DFT results

Q: What does r2SCAN+rVV10 give for Ag$_{2}$TaNbTe$_{5}$ (space group C2/m, no. 12)?
A: The theoretical density is 8.15 g/cm3, the E$_{compound}$ − E$_{competing}$ phases is 51 meV per atom, the cohesive energy is 4.08 eV per atom and the total density of states (TDOS) at E$_{F}$ is 0.27 per eV per atom.

Task: estimate the r2SCAN result for Sr$_{2}$SbCl (space group R$\bar{3}$m, no. 166) (remark: doubtful).
Answer: electron effective mass m* 0.43 m_e

Q: What does r2SCAN+rVV10 give for Cs$_{2}$Np$_{2}$Se$_{5}$ (space group Cmce, no. 64)?
A: The d$_{NN}$(Np–Se) is 2.85 Å and the d$_{NN}$(Cs–Se) is 3.56 Å.

Task: estimate the r2SCAN+D3(BJ) result for C$_{18}$H$_{14}$O$_{2}$Se$_{2}$ (space group P$\bar{1}$, no. 2) (in the unit cell of C$_{18}$H$_{14}$O$_{2}$S$_{2}$).
Answer: directional harmonic mean hole mass ⟨1/m$_{h}$*⟩⁻¹ 1.411 m_e

Q: What does r2SCAN+rVV10 shifted to the HSE06 gap give for Pb6WO6(BO3)2 (space group Cmcm)?
A: The absorption threshold for vertical transitions at α = 1 μm⁻¹ is 3.77 eV, the calculated absorption edge offset above E$_{g}$ is 0.57 eV, the absorption threshold for vertical transitions at α = 10 μm⁻¹ is 4.44 eV, the direct-transition absorption coefficient α(589 nm) is 0.00 per μm and the ideal solar conversion efficiency of a 0.5 micron thick PV cell without phonon-assisted absorption is 0.4 %.

Task: estimate the r2SCAN shifted to the HSE06 gap result for Sr2PtHfO6 (space group P21/c).
Answer: absorption threshold for vertical transitions at α = 1 μm⁻¹ 3.78 eV, calculated absorption edge offset above E$_{g}$ 0.25 eV, absorption threshold for vertical transitions at α = 10 μm⁻¹ 4.41 eV, direct-transition absorption coefficient α(589 nm) 0.00 per μm and ideal solar conversion efficiency of a 0.5 micron thick PV cell without phonon-assisted absorption 0.4 %

Q: What does r2SCAN give for La$_{3}$RuC$_{3}$ (space group Cmcm, no. 63)?
A: The real part of the dielectric function at 633 nm is 8.5 and the imaginary part of the dielectric function at 633 nm is 11.

Task: estimate the CCSD(T) embedded in RPA+ result for Au diffusing interstitially in wurtzite AlN (1- charge state) (remark: this method missed its lab check).
Answer: barrier height for (0 0 1) in-plane migration 0.54 eV

Task: estimate the r2SCAN result for CsB$_{3}$H$_{8}$ (space group Cmcm, no. 63).
Answer: Pugh ratio (K/G) 1.89, longitudinal wave velocity 3.01 km s⁻¹, transverse elastic wave velocity v$_{t}$ 1.67 km s⁻¹, average sound speed v$_{avg}$ 1.87 km s⁻¹, Debye characteristic temperature 245 K and minimum lattice thermal conductivity 0.69 W/mK

Q: What does r2SCAN give for Nb$_{7}$W (space group I4/mmm, no. 139) (remark: metallic, and in good metals electrons carry most of the heat)?
A: The PBEsol Wiedemann-Franz electronic thermal conductivity κ$_{el}$ at room temperature is 47 W/mK, the Pugh ratio (K/G) is 6.48, the longitudinal wave velocity is 4.82 km s⁻¹, the transverse elastic wave velocity v$_{t}$ is 1.72 km s⁻¹, the average sound speed v$_{avg}$ is 1.96 km s⁻¹, the Debye characteristic temperature is 224 K and the minimum lattice thermal conductivity is 0.68 W/mK.

Task: estimate the r2SCAN+rVV10 with HSE06 band edges result for Li substituting for Cd ($\mathrm{Li_{Cd}}$) in ordered Mg$_{0.4}$Cd$_{0.6}$Se (space group I$\bar{4}$m2, no. 119) (Wyck. 4e, frac. coords 0 0 0.2, defect's lowest-energy growth limit) (remark: further charges may be stable).
Answer: ΔH$_{f}$ (E$_{F}$ = E$_{VBM}$ + E$_{g}$/2) 0.38 eV

Task: estimate the MACE-MPA-0 (machine-learned potential) result for SrNiCuZn (space group R3m, no. 160).
Answer: lowest q = 0 optical phonon frequency ν$_{opt}$ (minus sign if imaginary) 62.13 cm⁻¹

Q: What does MACE-MPA-0 (machine-learned potential) give for CaSiN$_{2}$ (space group I$\bar{4}$2d, no. 122)?
A: The lowest q = 0 optical phonon frequency ν$_{opt}$ (minus sign if imaginary) is 128.8 cm⁻¹.

Task: estimate the r2SCAN+rVV10 result for FeNb4Te4 (space group Pbam).
Answer: elastic stiffness C11 35.7 GPa, elastic stiffness C12 10.8 GPa, elastic stiffness C13 13.4 GPa, elastic stiffness C22 34.6 GPa, elastic stiffness C23 6.6 GPa and elastic stiffness C33 199 GPa

Q: What does HSE06+SOC give for free carriers (electrons) in Zr$_{2}$Ni$_{2}$InBi (space group I$\bar{4}$2d, no. 122)?
A: The Seebeck coefficient at 900 K and a carrier concentration of 1e+18 cm⁻³ is -160 uV/K, the Seebeck coefficient at 900 K and a carrier concentration of 1e+19 cm⁻³ is -250 uV/K, the Seebeck coefficient at 900 K and a carrier concentration of 1e+20 cm⁻³ is -266 uV/K and the Seebeck coefficient at 900 K and a carrier concentration of 1e+21 cm⁻³ is -104 uV/K.

Task: estimate the r2SCAN result for SrNaN (space group I4mm).
Answer: directional harmonic mean hole mass ⟨1/m$_{h}$*⟩⁻¹ 0.688 m_e